DFT results

1. orthorhombic tantalum cobalt silicide TaCo6Si5 in Cmmm, orthorhombic, under 6 GPa: mBEEF density of states within about 0.4 eV of the Fermi level 0.608 states/eV per atom
2. orthorhombic potassium protactinium selenide K2Pa2Se5 in Cmce, orthorhombic: r2SCAN+rVV10 theoretical band gap 0.1 eV
3. monoclinic nickel iridium telluride Ni2IrTe4 in C2/m, monoclinic: r²SCAN colour CIELAB (L*) 78, colour CIELAB (a*) 1, colour CIELAB (b*) 5, colour CIELAB (C*) 5
4. CuGaSeS in Cc, electrons: r2SCAN with spin–orbit coupling Seebeck coefficient at 900 K (doping 1e+18 per cm³) -386 μV/K, Seebeck coefficient at 900 K (doping 1e+19 per cm³) -205 μV/K, Seebeck coefficient at 900 K (doping 1e+20 per cm³) -80 μV/K